DFT results

MnTi3 (Immm) / r2SCAN meta-GGA / Vzz(Mn) 3.83 ×10²¹ V/m² / Mn-site field-gradient asymmetry parameter 0.10 / magnitude of the Mn quadrupole coupling constant 30.6 MHz / highest nuclear quadrupole resonance frequency of manganese 9.16 MHz
Ge/Ge0.15625Si0.84375 heterojunction, pseudomorphic on Si0.25Ge0.75(001) / HSE06 + spin-orbit coupling / conduction-band offset (Ge0.15625Si0.84375 minus Ge) -0.602 eV / valence-band offset (Ge minus Ge0.15625Si0.84375) 0.576 eV / calculated band gap Eg of Ge 0.704 eV / calculated band gap Eg of Ge0.15625Si0.84375 0.678 eV
Rh5ScCa2Si2 (P4/mbm) / r2SCAN meta-GGA / N(EF) 0.34 per eV per atom
Zn3Pd4Ni (P4/mmm) / r2SCAN meta-GGA / logarithmic volume derivative of the magnetic moment 2.79 / bulk modulus −V(∂P/∂V) 165 GPa